Calculated properties

Compound, Space group, Method, Result
Al₅CuNi₄ intermetallic, C2/m, SevenNet-0 (machine-learned potential), unit cell volume 265.0 Å³; number of atoms in the cell 20
copper gold tantalum telluride (Cu₂AuTaTe₄), P4̄2m, r2SCAN+rVV10, unit cell volume (Z = 1) 215.9 Å³
GaCr₄GeC₂, P6̄m2, r2SCAN meta-GGA, unit cell volume (8 atoms) 95.12 Å³; volume per atom 11.89 Å³
WCoRu₃ intermetallic, Cm, r2SCAN meta-GGA, unit cell volume 134.2 Å³; number of formula units Z 2
zirconium sulfide (Zr₃S₂), Fmmm, r2SCAN meta-GGA, unit cell volume 389.3 Å³; number of atoms in the cell 20
HfZrTi2N4, Cmme, r2SCAN meta-GGA, unit cell volume 344.0 Å³; number of atoms in the cell 32
CoSbSe, P2/m, r2SCAN+rVV10, unit cell volume 111.8 Å³; number of formula units Z 2
InGaAlP3, Imm2, MACE-MPA-0+D3(BJ) (machine-learned potential), unit cell volume 264.3 Å³; number of formula units Z 2; volume per atom 22.02 Å³
MnPbNa₂P₂O₈, P3̄m1, HSE06 hybrid DFT, unit cell volume 173.4 Å³; number of formula units Z 1
chromium cobalt arsenide (CrCoAs), P6̄2m, r2SCAN meta-GGA, unit cell volume (9 atoms) 119.6 Å³
Gd2S3-type Sc₂O₃, -, MACE-MPA-0 (machine-learned potential), unit cell volume 213.4 Å³; number of formula units Z 4
BaSiGe, P2/c, DFT (PBEsol), unit cell volume 311.9 Å³; number of formula units Z 4
CaSr₅SSe₃Te₂, Cm, SevenNet-0 (machine-learned potential), unit cell volume (Z = 2) 775.3 Å³
KAs₄O₆Br, P6/mmm, r2SCAN meta-GGA, unit cell volume (12 atoms) 216.9 Å³
indium gallium aluminum phosphide (In₄GaAlP₆), P3m1, DFT (PBEsol), unit cell volume (Z = 1) 283.5 Å³
CsRbO, R3m, DFT (PBEsol), unit cell volume (hexagonal axes) 292.1 Å³; number of atoms in the cell 9